r2SCAN with HSE06 band edges predicts that B on Si's site in Ca2Mg2GeSi (P4mm) (in the growth that favours it most) has a defect formation enthalpy with the Fermi energy at midgap of 1.68 eV.

r2SCAN with HSE06 band edges gives antisite La on the Sc sublattice (LaSc) in BaLa2Sc2O7 (No. 136) (growth conditions most conducive to defect formation) a defect formation enthalpy with the Fermi energy at midgap of 1.49 eV.